Computed values

* Mn3FeAs4 (P-3m1), double counting: fixed, bands: r2scan, kelvin: 600, wavelength: 5000: r2SCAN+DMFT at 600 K with no U on the anions and a fixed double counting PM-phase bandgap E_g in the DMFT calculation of optical spectra 0.0 eV, reflectivity at 5000 nm (DMFT) 82 %, DMFT absorption coefficient at 5000 nm 24.7 per μm, optical spectral weight ratio SW_DMFT/SW_band (0.5 eV cutoff) 71 %, flat-surface solar absorptivity calculated by DMFT 43 %, DMFT luminous transmittance of a 10 nm thick metallic film 23 %
* K3PtO4 (P4/mmm): r2SCAN meta-GGA highest magnetic moment on any atom 0.89 Bohr magnetons, magnetization 0.00 T, magnetic energy difference ΔE = E_other − E_FM (lowest-energy other order) -38 meV per magnetic atom
* BaBi2Nb2O9 (BBN) (Cmc21): r2SCAN meta-GGA average atomic basin volume of barium from Bader analysis 20.3 Å^3, average atomic basin volume of bismuth from Bader analysis 20.2 Å^3, average atomic basin volume of niobium from Bader analysis 9.1 Å^3, average atomic basin volume of oxygen from Bader analysis 13.6 Å^3
* Cd2MgZn3S6 (P1): HSE06 hybrid DFT calculated direct band gap 2.984 eV
* Ce2CoSi3 (P6/mmm): r2SCAN meta-GGA E_above_hull 0.0 meV/atom, cohesive energy (E_coh) 5.18 eV/atom, density ρ 5.99 g/cm3
* Mg7NiSi4O16 (P-1): r2SCAN+U number of 3d electrons per nickel atom in filled states 8.2, occupied Ni 3d band centre relative to the VBM -2.38 eV, number of 3p electrons per silicon atom in filled states 0.9, occupied Si 3p band centre relative to the VBM -4.48 eV, number of 2p electrons per oxygen atom in filled states 5.3, occupied O 2p band centre relative to the VBM -2.87 eV
* K3B5O8(OH)2 (C2): r2SCANh ε_inf 2.29, lowest zone-center optical phonon frequency 24 cm-1, maximum phonon frequency ω_max at Γ (with NAC) 3788 cm-1
* WSSe (C2/m): rVV10 formation energy -0.42 eV/atom
* CsTl2V3F12 (R-3m): r2SCAN+U E_above_hull 23 meV/atom, density ρ 4.99 g/cm3, formation energy E_f calculated with spin–orbit coupling (SOC) -2.916 eV/atom
* BaCa2PAs (P4mm), using the BaCa2PSb cell parameters: DD-r2SCANH calculated direct band gap 2.708 eV
* MgHfPt2 (Fm-3m): LAK density of states within about 0.2 eV of the Fermi energy 0.425 states/eV per atom, ⟨v_F⟩ 8.887 10⁵ m/s
* LiCaPt2Si2 (P-3m1): r2SCAN meta-GGA average partial charge on lithium by Bader partitioning 0.85 e, average partial charge on calcium by Bader partitioning 1.46 e, average partial charge on platinum by Bader partitioning -1.88 e, average partial charge on silicon by Bader partitioning 0.72 e